r2SCAN+rVV10 gives benitoite-type TiBaSi<sub>3</sub>O<sub>9</sub> a net moment per formula unit of 0.00 μB.
r2SCANh gives Sn<sub>8</sub>Be<sub>7</sub>PtAs<sub>16</sub> in No. 82 a net magnetic moment of 0.66 μB/formula unit.
r2SCAN+rVV10 gives Rh3Te8 in R-3 a net magnetic moment per formula unit of 0.00 μB.
r2SCAN+rVV10 gives BaAuH in P-6m2 a net moment of 0.00 μB per formula unit.
r2SCAN+U gives AcMn3Cr4O12 in Im-3 a total spin moment of 0.00 μB/formula unit.
r2SCAN+U+rVV10 gives VB2O4 in P21/c a magnetic moment per formula unit of 0.00 μB.
PBEsol predicts that Fe2Pd3CuAl6 in P-3m1 has a net moment of 0.00 μB per formula unit.
HSE06 predicts that Mg2CdSe2S in Cmc21 has a magnetic moment per formula unit of 0.00 μB.
r2SCAN gives CaSr<sub>8</sub>Ba<sub>6</sub> in No. 148 a total spin moment of 0.00 μB per formula unit.
r2SCAN gives AcLi<sub>6</sub>Sb<sub>3</sub> in No. 166 a net moment of 0.00 μB per formula unit.
r2SCAN gives InPtK<sub>3</sub> in No. 164 a net magnetic moment per formula unit of 0.00 μB.
r2SCAN+rVV10 gives NiAs-type FeS in P63/mmc a net moment of 0.00 μB/formula unit.
r2SCAN+rVV10 gives InZn<sub>12</sub>Cs<sub>7</sub>Se<sub>16</sub> in No. 8 a net moment of 0.00 μB per formula unit.
r2SCAN predicts that AgSeO4 in C2/c has a magnetic moment per formula unit of 1.00 μB.
SCAN predicts that PtCr<sub>2</sub>WP in No. 123 has a total magnetic moment per formula unit of 0.00 μB.
r2SCAN+U predicts that Mg3V4(PO4)6 in P-1 has a total magnetic moment of 0.00 μB per formula unit.
r2SCAN+rVV10 predicts that Ta4MoC4 in I4/m has a net magnetic moment of 0.00 μB/formula unit.
r2SCAN+rVV10 gives PrNaTe<sub>2</sub> in No. 166 (remark: 4f moments left out) a magnetic moment of 0.00 μB per formula unit.
r2SCAN+rVV10 predicts that In3AsS3 in Cm has a total spin moment per formula unit of 0.00 μB.
HSE03 gives AlNiCo<sub>2</sub> in No. 123 (remark: other calculations of this phase find no net moment) a total magnetic moment of 3.42 μB/formula unit.
r2SCAN gives CuGePSe in No. 160 a total magnetic moment of 0.00 μB per formula unit.
r2SCAN gives Ga<sub>2</sub>NiSe<sub>4</sub> in No. 164 a magnetic moment of 0.00 μB/formula unit.
HSE06 predicts that ScAlN2 in R-3m has a net magnetic moment per formula unit of 0.00 μB.
LDA gives WVO<sub>4</sub> in No. 31 (remark: another spin order may be lower) a magnetic moment per formula unit of 1.40 μB.
PBEsol gives HfV3Ru4 in P4/mmm (remark: another spin order may be lower) a net magnetic moment of 1.84 μB per formula unit.
r2SCAN predicts that rhombohedral ZnIn2S4 in R3m has a net magnetic moment of 0.00 μB/formula unit.
r2SCAN+U predicts that KFeO2 in Fd-3m has a magnetic moment per formula unit of 0.00 μB.
PBE predicts that Mg<sub>2</sub>LaSi<sub>2</sub> in No. 123 has a net moment of 0.00 μB/formula unit.
r2SCAN+rVV10 gives Bi<sub>2</sub>Po<sub>2</sub>S in No. 166 a net moment of 0.00 μB per formula unit.
r2SCAN+U predicts that β′-molybdic anhydride has a magnetic moment per formula unit of 0.00 μB.
PBE0 predicts that HfB2O5 in P21/c has a net moment per formula unit of 0.00 μB.
HSE06 gives KAsTeO6 in P312 a net magnetic moment of 0.00 μB per formula unit.